Calculations on neutral antisite sulfur on the molybdenum sublattice (SMo) (site 2 of 3) in ordered MoS$_{0.5}$Te$_{1.5}$ (space group P-6m2, hexagonal) (36-atom host supercell) with HSE06 yield a computed energy separation between the highest filled and lowest empty states of 0.000 eV.

Calculations on silicon incorporated on the phosphorus sublattice (SiP) (site 1 of 4) in Ga$_{7}$N$_{2}$P$_{4}$As (space group Cm, monoclinic) (1 out of 12) with SCAN+rVV10 yield a computed energy separation between the highest filled and lowest empty states of 0.000 eV.

With DD-r2SCANH, we obtain for tellurium incorporated on the aluminum sublattice (TeAl) in β-Al$_{2}$TiO$_{5}$ (space group Cmcm, orthorhombic) (1 out of 12) a computed energy separation between the highest filled and lowest empty states of 2.760 eV, a total spin magnetic moment of the cell of 1 μ_B and a maximum local spin moment of 0.728 μ_B.

Calculations on neutral interstitial cadmium (Cd$_\text{i}$) in CdHg$_{5}$STe$_{5}$ (space group Cm, monoclinic) (36-atom host supercell) with r2SCAN+D3(BJ)-ATM (remark: doubtful: a label or description may not fit the structure that was computed) yield a computed energy separation between the highest filled and lowest empty states of 0.000 eV.

With HSE06, we obtain for zirconium incorporated on the ruthenium sublattice (ZrRu) in B20 RuGe (1 out of 16) (remark: doubtful: the moment doesn't fit the electron count, so bands are partly filled on this k-mesh) a computed energy separation between the highest filled and lowest empty states of 0.000 eV, a total spin magnetic moment of the cell of 1 μ_B and a maximum local spin moment of 0.153 μ_B.